First-principles data

With RPBE, we obtain for BaCa2PbO (space group P4/mmm) a conventional cell volume of 142.4 Å³ and a number of formula units Z of 1.
Calculations on Ba2Al (space group C2/m) with r2SCAN yield a conventional cell volume (Z = 4) of 593.8 Å³.
With SevenNet-0 (machine-learned potential), we obtain for tetragonal WY2 (space group I4/mmm) a conventional cell volume of 161.3 Å³ and a number of formula units Z of 2.
With PBEsol, we obtain for CuNbVO6 (space group P1) a conventional cell volume of 119.5 Å³ and a number of formula units Z of 1.
Calculations on monoclinic Sn2MgNa6 (space group C2/m) with MACE-MPA-0 (machine-learned potential) yield a conventional cell volume (Z = 2) of 534.4 Å³.
Calculations on orthorhombic Fe3Mn (space group Cmmm) with MEAM (force field) yield a conventional cell volume of 94.82 Å³ and a number of formula units Z of 2.
Calculations on monoclinic CuLi5O4 (space group C2/m) with HSE06 yield a conventional cell volume of 186.7 Å³, a number of formula units Z of 2 and a volume per atom of 9.335 Å³.
Calculations on monoclinic Al3NiCo2 (space group C2/m) with LDA yield a conventional cell volume (12 atoms) of 136.2 Å³ and a volume per atom of 11.35 Å³.
With PBEsol, we obtain for orthorhombic Zr8Ge8Sb2AsTe5 (space group Cmm2) a conventional cell volume of 987.8 Å³ and a number of formula units Z of 2.
With r2SCAN+rVV10, we obtain for rhombohedral LaNaTe2 (space group R-3m) a conventional cell volume (hexagonal axes) of 411.2 Å³ and a number of atoms in the cell of 12.
With PBEsol, we obtain for orthorhombic AlGaN2 (space group Pmn21) a conventional cell volume (8 atoms) of 87.28 Å³ and a volume per atom of 10.91 Å³.
With PET-OMat-S (machine-learned potential), we obtain for Al3PAs2 (space group Imm2) a conventional cell volume of 271.2 Å³, a number of formula units Z of 2 and a volume per atom of 22.60 Å³.
With r2SCAN, we obtain for KNaB2O4 (space group R3) a conventional cell volume (hexagonal axes) of 902.9 Å³ and a number of formula units Z of 9.
Calculations on tetragonal Sn4BaTe5 (space group I4/m) with r2SCAN yield a conventional cell volume (Z = 2) of 700.4 Å³.
With HSE06, we obtain for Cs2PdTeO6 (space group P-3m1) a conventional cell volume (10 atoms) of 195.6 Å³ and a volume per atom of 19.56 Å³.
Calculations on Ba6RuOsN6O (space group R3) with PBEsol yield a conventional cell volume (hexagonal axes) of 935.0 Å³ and a number of atoms in the cell of 45.